Ba<sub>5</sub>Al<sub>5</sub>Sn in P-6m2, #187 was studied in r²SCAN, where its plasma energy equals 2.3 eV, its root mean square Fermi speed equals 0.52 ×10⁶ m/s, its coupling weighted logarithmic mean phonon energy equals 10 meV, its coupling weighted root mean square phonon energy equals 16 meV, its lambda times mean square phonon energy equals 75 meV² and its phonon energy below which half of lambda lies equals 10 meV.
Within r²SCAN, ScMo<sub>2</sub>AlC<sub>2</sub> MAX phase is found to have a plasma energy of 2.8 eV, a root mean square Fermi speed of 0.27 ×10⁶ m/s, a coupling weighted logarithmic mean phonon energy of 23 meV, a coupling weighted root mean square phonon energy of 39 meV, a lambda times mean square phonon energy of 920 meV² and a phonon energy below which half of lambda lies of 21 meV.
Within r²SCAN, TiIrPtZn in I-4m2, #119 is found to have a plasma energy of 5.3 eV, a root mean square Fermi speed of 0.69 ×10⁶ m/s, a states of both spins at Fermi level of 0.32 per eV per atom, an electron phonon coupling lambda of 0.24, a transport electron phonon coupling of 0.25 and a phonon energy below which half of the transport coupling lies of 15 meV.
CaNi2P2 in I4/mmm was studied in r²SCAN, where its plasma energy (a) equals 4.4 eV and its plasma energy (c) equals 5.3 eV.
Pd<sub>2</sub>In in Pnma, #62 was studied in r²SCAN, where its plasma energy equals 5.3 eV, its root mean square Fermi speed equals 0.66 ×10⁶ m/s, its coupling weighted logarithmic mean phonon energy equals 11 meV, its coupling weighted root mean square phonon energy equals 13 meV, its lambda times mean square phonon energy equals 47 meV² and its phonon energy below which half of lambda lies equals 12 meV.
BaSrSi<sub>2</sub> in Amm2, #38 was studied in r²SCAN, where its plasma energy (a) equals 2.8 eV, its plasma energy (b) equals 1.9 eV and its plasma energy (c) equals 1.1 eV.
SrPdGa<sub>3</sub> in Cmcm, #63 was studied in r²SCAN, where its plasma energy equals 4.1 eV, its root mean square Fermi speed equals 0.69 ×10⁶ m/s, its states of both spins at Fermi level equals 0.27 per eV per atom, its electron phonon coupling lambda equals 0.32, its transport electron phonon coupling equals 0.32 and its phonon energy below which half of the transport coupling lies equals 14 meV.
Within r²SCAN, tetrapalladium sulfide (Pd<sub>4</sub>S) in P-42<sub>1</sub>c, #114 is found to have a plasma energy of 2.7 eV, a root mean square Fermi speed of 0.29 ×10⁶ m/s, a states of both spins at Fermi level of 0.48 per eV per atom, an electron phonon coupling lambda of 0.36, a transport electron phonon coupling of 0.36 and a phonon energy below which half of the transport coupling lies of 13 meV.
Within PBEsol with spin–orbit coupling, Pd<sub>4</sub>Au<sub>3</sub>In in I4/mmm, #139 is found to have a plasma energy (a) of 3.9 eV and a plasma energy (c) of 4.1 eV.
Within r²SCAN, CaZn<sub>2</sub>Al<sub>2</sub> in I4/mmm, #139 is found to have a plasma energy (a) of 6.5 eV and a plasma energy (c) of 6.0 eV.
Within r²SCAN, Heusler ScAu<sub>2</sub>In is found to have a plasma energy of 6.1 eV, a root mean square Fermi speed of 0.80 ×10⁶ m/s, a states of both spins at Fermi level of 0.43 per eV per atom, an electron phonon coupling lambda of 0.67, a transport electron phonon coupling of 0.73 and a phonon energy below which half of the transport coupling lies of 5.3 meV.
Within r²SCAN, CaZn<sub>5</sub> in P6/mmm, #191 is found to have a plasma energy of 6.3 eV, a root mean square Fermi speed of 0.92 ×10⁶ m/s, a states of both spins at Fermi level of 0.31 per eV per atom, an electron phonon coupling lambda of 0.44, a transport electron phonon coupling of 0.42 and a phonon energy below which half of the transport coupling lies of 12 meV.
CoSbTe in Pmn2<sub>1</sub>, #31 was studied in r²SCAN, where its plasma energy (a) equals 2.3 eV, its plasma energy (b) equals 1.4 eV and its plasma energy (c) equals 1.8 eV.
Within r²SCAN, LaOsSi<sub>3</sub> in I4mm, #107 is found to have a plasma energy of 4.1 eV, a root mean square Fermi speed of 0.54 ×10⁶ m/s, a states of both spins at Fermi level of 0.41 per eV per atom, an electron phonon coupling lambda of 0.53, a transport electron phonon coupling of 0.54 and a phonon energy below which half of the transport coupling lies of 19 meV.
Within r²SCAN, NbCu2 in P6/mmm is found to have a plasma energy of 4.8 eV, a root mean square Fermi speed of 0.69 ×10⁶ m/s, a states of both spins at Fermi level of 0.25 per eV per atom, an electron phonon coupling lambda of 0.19, a transport electron phonon coupling of 0.22 and a phonon energy below which half of the transport coupling lies of 21 meV.
Within PBEsol with spin–orbit coupling, Sc<sub>3</sub>Sb<sub>2</sub>Te in P6<sub>3</sub>/mmc, #194 is found to have a plasma energy of 2.8 eV, a root mean square Fermi speed of 0.46 ×10⁶ m/s, a states of both spins at Fermi level of 0.35 per eV per atom, an electron phonon coupling lambda of 0.15, a transport electron phonon coupling of 0.19 and a phonon energy below which half of the transport coupling lies of 23 meV.
Within r²SCAN, Sc<sub>5</sub>As<sub>4</sub>Se in Immm, #71 is found to have a plasma energy of 3.3 eV, a root mean square Fermi speed of 0.65 ×10⁶ m/s, a coupling weighted logarithmic mean phonon energy of 24 meV, a coupling weighted root mean square phonon energy of 26 meV, a lambda times mean square phonon energy of 100 meV² and a phonon energy below which half of lambda lies of 28 meV.
Within r²SCAN, antiperovskite Sc3InN in Pm-3m is found to have a plasma energy of 3.0 eV, a root mean square Fermi speed of 0.36 ×10⁶ m/s, a states of both spins at Fermi level of 0.47 per eV per atom, an electron phonon coupling lambda of 0.17, a transport electron phonon coupling of 0.19 and a phonon energy below which half of the transport coupling lies of 29 meV.
WRh<sub>3</sub> in P6<sub>3</sub>/mmc, #194 was studied in PBEsol with spin–orbit coupling, where its plasma energy equals 4.4 eV, its root mean square Fermi speed equals 0.36 ×10⁶ m/s, its states of both spins at Fermi level equals 0.78 per eV per atom, its electron phonon coupling lambda equals 0.37, its transport electron phonon coupling equals 0.36 and its phonon energy below which half of the transport coupling lies equals 22 meV.
LaGa<sub>2</sub>Al<sub>2</sub> in I4/mmm, #139 was studied in r²SCAN, where its plasma energy equals 5.3 eV, its root mean square Fermi speed equals 0.71 ×10⁶ m/s, its states of both spins at Fermi level equals 0.43 per eV per atom, its electron phonon coupling lambda equals 0.50, its transport electron phonon coupling equals 0.50 and its phonon energy below which half of the transport coupling lies equals 13 meV.
CaBe2Ge2-type LaIr<sub>2</sub>Si<sub>2</sub> was studied in PBEsol with spin–orbit coupling, where its plasma energy equals 3.7 eV, its root mean square Fermi speed equals 0.43 ×10⁶ m/s, its states of both spins at Fermi level equals 0.48 per eV per atom, its electron phonon coupling lambda equals 0.50, its transport electron phonon coupling equals 0.51 and its phonon energy below which half of the transport coupling lies equals 13 meV.
Within r²SCAN, Y<sub>3</sub>HfN<sub>4</sub> in Cmmm, #65 is found to have a plasma energy (a) of 5.0 eV, a plasma energy (b) of 4.8 eV and a plasma energy (c) of 5.0 eV.
Within r²SCAN, Ti<sub>3</sub>Mo<sub>3</sub>Ge<sub>2</sub>Si in P-62m, #189 is found to have a plasma energy (a) of 2.4 eV and a plasma energy (c) of 4.1 eV.
Within r²SCAN, nickel trialuminide (NiAl<sub>3</sub>) in Pnma, #62 is found to have a plasma energy (a) of 4.7 eV, a plasma energy (b) of 5.4 eV and a plasma energy (c) of 4.8 eV.